DFT results

| Compound | Space group | Theory | Result |
|---|---|---|---|
| tetragonal Sr4TiTa3O12 | P4/mmm, tetragonal | DFT-r2SCAN | difference in %R between polarizations (λ = 633 nm) 7 points; imaginary part of the interband dielectric function averaged over 800–2500 nm 0.6; ⟨σ_abs⟩/V over the 700–1350 nm band for a small sphere in H₂O 52.6 μm² per μm³; ⟨σ_abs⟩/V over the 400–700 nm band for a small sphere in H₂O 7.1 μm² per μm³ |
| alpha-Sr2VO4 | - | DFT-r2SCAN | difference in %R between polarizations (λ = 633 nm) 6 points; color coordinate difference a* − b* -7.0 |